| crystal | space group | functional | result |
|---|---|---|---|
| Rb2KCaF5 | P4/mmm | r²SCAN | effective mass of conduction electrons within the a–b plane 0.55 m_e; me*[001] 0.74 m_e |
| C36H30I2P2Pd | P-1 | r2SCAN+rVV10 | conduction-band effective mass along the [1−10] axis 1.4 m_e; me* at 7° from the ab-plane normal 18 m_e |
| SrMnS2 | P21/c | r²SCAN | electron mass 10° off the c-axis 0.64 m_e; electron effective mass at 10° from the normal to the bc plane 1.3 m_e; conduction-band effective mass along b 1.6 m_e |
| α-KAl(NH2)4 | - | r²SCAN | conduction-band effective mass along b 0.48 m_e; electron effective mass along a 0.51 m_e; me*[001] 0.51 m_e |
| Rb2CeCu2Se4 | C2/m | r2SCAN+rVV10 | conduction-band effective mass along b 7.6 m_e |
| C6H8ClCuN2 | C2/c | r2SCAN+rVV10 | me* (18° from [100]) 11 m_e; conduction-band effective mass along b 17 m_e; me* at 18° from the ab-plane normal 26 m_e |
| Rb4ClF3 | Cmmm | r2SCAN+rVV10 | conduction-band effective mass along b 0.47 m_e; electron effective mass along a 0.47 m_e; me*[001] 0.48 m_e |
| K2ZnPu3O12 | P-1 | r²SCAN | effective electron mass at 9° to the [01−1] direction 3.0 m_e; effective electron mass at 21° to the [1−10] direction 12 m_e |
| Na2V(SO4)F3 | P-1 | r2SCAN+U | conduction-band effective mass along the [01−1] axis 13 m_e |
| PuZnPO | R-3m | r²SCAN | effective mass of conduction electrons within the a–b plane 2.6 m_e; me*[001] 0.64 m_e |
| Cs2Au2SeS | Amm2 | r2SCAN+rVV10 | electron effective mass along a 0.29 m_e; me*[001] 0.50 m_e; conduction-band effective mass along b 1.1 m_e |
| PmHoO2Te | P2_1/m | r²SCAN | effective electron mass at 6° to the [10−1] direction 0.44 m_e; conduction-band effective mass along b 0.67 m_e; effective electron mass at 14° to the [101] direction 0.96 m_e |
| CuMgVO4 | Cmcm | r²SCAN | me*[001] 3.0 m_e; electron effective mass along a 8.8 m_e; conduction-band effective mass along b 17 m_e |
| CsCaDyBr6 | P-31c | r2SCAN+rVV10 | effective mass of conduction electrons within the a–b plane 5.4 m_e; me*[001] 11 m_e |
| CaBi2Ta2O9 | Cmc21 | r²SCAN | me*[001] 0.52 m_e; conduction-band effective mass along b 0.69 m_e |
| Y4MnOS6 | P6_3mc | r²SCAN | effective mass of conduction electrons within the a–b plane 3.0 m_e; me*[001] 1.6 m_e |
| In4Se3S | P63mc | r2SCAN+rVV10 | effective mass of conduction electrons within the a–b plane 0.17 m_e; me*[001] 0.11 m_e |
| Cs2CaFeI6 | C2/m | r2SCAN+U+rVV10 | electron effective mass at 6° from the normal to the bc plane 18 m_e; conduction-band effective mass along b 49 m_e |
| Mn2O3F | Amm2 | r2SCAN+U | me*[001] 0.47 m_e; electron effective mass along a 2.8 m_e |
| AuNpO5 | C2/m | r²SCAN | electron mass 17° off the c-axis 12 m_e; conduction-band effective mass along b 13 m_e; electron effective mass at 17° from the normal to the bc plane 21 m_e |
| Li2CdSiS4 | I-4 | r²SCAN | effective mass of conduction electrons within the a–b plane 0.38 m_e; me*[001] 0.45 m_e |
| Li2Pb3NpS6 | C2/m | r²SCAN | electron mass 8° off the c-axis 5.0 m_e; conduction-band effective mass along b 8.2 m_e; electron effective mass at 8° from the normal to the bc plane 16 m_e |
| MnVCl6 | P1 | r2SCAN+U+rVV10 | effective electron mass at 13° to the [01−1] direction 3.0 m_e; effective electron mass at 7° to the [101] direction 9.0 m_e |
| BiUTiO6 | P-31c | r2SCAN+U | effective mass of conduction electrons within the a–b plane 3.2 m_e; me*[001] 3.7 m_e |